CaScAlSiO₆ (space group No. 14) was studied in DFT (r2SCAN), where its rms vibrational amplitude of Al in the a direction at 298 K equals 0.065 Å, its rms displacement u_rms of Al along [010] at T = 298 K equals 0.068 Å, its root-mean-square displacement of aluminum along the c axis at 298 K equals 0.061 Å, its rms vibrational amplitude of Si in the a direction at 298 K equals 0.061 Å, its rms displacement u_rms of Si along [010] at T = 298 K equals 0.065 Å and its root-mean-square displacement of silicon along the c axis at 298 K equals 0.059 Å.
Within DFT (r2SCAN), HfTaGa₆ (space group No. 123) is found to have a second-order elastic constant C11 of 241 GPa, a second-order elastic constant C12 of 101 GPa, a second-order elastic constant C13 of 56.1 GPa, a second-order elastic constant C33 of 246 GPa, a second-order elastic constant C44 of 90.1 GPa and a second-order elastic constant C66 of 130 GPa.
An Y vacancy defect paired with a Hf atom occupying an Y lattice site in bixbyite Y₂O₃ was studied in hybrid DFT (HSE06) (remark: the host may rearrange around Hf_Y–v_Y(+2)), where its total magnetic moment in charge state +2 equals 2 Bohr magnetons.
PtSn₄/InAs(100) was studied in DFT (r2SCAN), where its interface energy equals 0.48 J/m2.
Within r2SCAN+U, Sr₄FeRuO₈ (space group No. 65) (temp. 600 K) is found to have a median free path ℓ of the phonons that carry heat of 9.8 nm, a κ-weighted median phonon speed of 3.3 km/s and a median heat-carrier lifetime of 3.2 ps.
Within DFT (r2SCAN), Ag₃Cr₃TiS₈ (space group No. 8) is found to have an energy above the convex hull of 14 meV per atom, a cohesive energy of the solid of 4.04 eV atom⁻¹ and a calculated density of 4.53 g/cm³.
Within DFT (r2SCAN), YbGa (space group No. 221) is found to have an imaginary part of the interband dielectric function at 0.5 eV of 22, an imaginary part of the interband dielectric function at 0.75 eV of 81, an imaginary part of the interband dielectric function at 1 eV of 28, an imaginary part of the interband dielectric function at 1.25 eV of 30, an imaginary part of the interband dielectric function at 1.5 eV of 18 and an imaginary part of the interband dielectric function at 2 eV of 17.
Within r2SCAN+rVV10 with HSE06 band edges, Y vacancy in Y3BiSe6 (space group P21/m) (site 2e at 0.34 0.25 0.92) (remark: further charges may be stable) is found to have a transition level (+3/+1) above E_v of 0.40 eV, a transition level (+3/+1) below E_c of 1.75 eV, a transition level (+1/-3) above E_v of 0.69 eV and a transition level (+1/-3) below E_c of 1.46 eV.
P on Si's site in Lu2SiO5 (space group P21/c) (in the growth that favours it most) was studied in r2SCAN with HSE06 band edges, where its E_f(q = +1, E_F = E_VBM) equals -3.40 eV and its E_f(q = -1, E_F = E_VBM) equals 6.54 eV.
Within MACE-MPA-0 (machine-learned potential), Ca₂Ni₆SiC (space group No. 166) is found to have a ΔE_f of -0.30 eV atom⁻¹.
Within DFT (r2SCAN), Sn₅Ge₁₀Pb (space group No. 156) (+2% biaxial strain parallel to (0001), zero out-of-plane strain) is found to have a mean NN distance of 2.591 Å, a distance from germanium to the closest atom in its first coordination shell of 2.458 Å and a longest Ge bond length in the first coordination shell of 2.777 Å.
Y₂MgCo₂ (space group No. 127) was studied in DFT (r2SCAN), where its V_zz at the Y nucleus equals 6.20 ×10²¹ V/m², its quadrupole asymmetry parameter for yttrium equals 0.11, its V_zz at the Mg nucleus equals 1.13 ×10²¹ V/m², its quadrupole asymmetry parameter for magnesium equals 0.00, its size of the Mg NMR quadrupolar coupling C_Q equals 5.44 MHz and its highest Mg NQR frequency equals 1.63 MHz.
LaNiIr (space group No. 74) was studied in DFT (r2SCAN), where its La 5d projected DOS at the Fermi level (states/eV per La atom) equals 0.50, its La 4f projected DOS at the Fermi level (states/eV per La atom) equals 0.068, its Ni 3d projected DOS at the Fermi level (states/eV per Ni atom) equals 0.65 and its Ir 5d projected DOS at the Fermi level (states/eV per Ir atom) equals 0.48.
Within DFT (r2SCAN), the (0 1 0) surface of Sc₃Co₂Si₄ (space group No. 12) (outermost layer Sc₃Co₂Si₄, subsurface Sc₃Co₂Si₄) is found to have a surface energy of 1.99 J/m2.
Li₂BeSnTe₄ (space group No. 6) was studied in r2SCAN+rVV10, where its ΔE_f equals -0.53 eV atom⁻¹.
FeCo6Rh (space group Amm2) was studied in DFT (r2SCAN), where its electronic density of states at the Fermi level N(E_F) equals 0.60 per eV per atom.
The (1 1 0) surface of Ag₃PTe₄ (space group No. 31) (d_slab = 11.3 Å) was studied in HISS, where its calculated lowest direct band-gap energy E_dir equals 1.793 eV.
Within PBEsol+SOC, SrMoF₆ (space group No. 149) (-0.8% (112̄0) biaxial strain) is found to have a maximum spin magnetic moment on a single atom of 1.663 Bohr magnetons and a largest orbital moment magnitude on any atom of 0.502 Bohr magnetons.
Within DFT (r2SCAN), the (5 1 2̄) surface of CaPd₃P₂ (space group No. 12) is found to have an electron work function of 4.15 eV.
Holes in Sr3P4 (space group Fdd2) was studied in r2SCAN + SOC (remark: The undoped crystal's own electrons and holes change the coefficient by 10 μV/K or more up to 10¹⁸ per cm³ at 900 K, and the second set's often at heavier doping and lower temperature too. Those values hang on the gap, and on giving electrons and holes the same relaxation time. r2SCAN usually makes a gap too narrow. HSE06 gives these bands a gap of 1.49 eV), where its thermoelectric power (TEP) at 600 K with doping of 1e+18 per cubic centimetre equals 743 μV/K, its thermoelectric power (TEP) at 600 K with doping of 1e+19 per cubic centimetre equals 545 μV/K, its thermoelectric power (TEP) at 600 K with doping of 1e+20 per cubic centimetre equals 346 μV/K and its thermoelectric power (TEP) at 600 K with doping of 1e+21 per cubic centimetre equals 147 μV/K.
Zn vacancy in CdZn7Se8 (space group F-43m) (site 4b at 0.5 0.5 0.5, in the growth that favours it most) was studied in r2SCAN with HSE06 band edges, where its E_f(q = +2, E_F = E_VBM) equals 1.47 eV, its E_f(q = +1, E_F = E_VBM) equals 2.66 eV, its E_f(q = 0, E_F = E_VBM) equals 2.34 eV, its E_f(q = -1, E_F = E_VBM) equals 2.42 eV and its E_f(q = -2, E_F = E_VBM) equals 3.30 eV.
Within PET-OMat-S (machine-learned potential), ordered Sn₀.₅Ge₀.₅S₂ (space group No. 112) is found to have a modulus of rigidity (Hill average) of 10.76 GPa, a VRH Young's modulus of 27.81 GPa, a C11 of 36.64 GPa, a C12 of 8.81 GPa, a C13 of 19.61 GPa and a C33 of 33.19 GPa.
Within DFT (PBEsol), Ti₂Fe (space group No. 63) is found to have a wavenumber of the lowest-lying optical phonon at the Brillouin zone centre (negative if imaginary) of 134.2 cm-1.
Nb₃In (space group No. 65) was studied in hybrid DFT (HSE06) (remark: doubtful: it includes the strain energy of another functional's geometry), where its ΔE_f equals -0.02 eV atom⁻¹.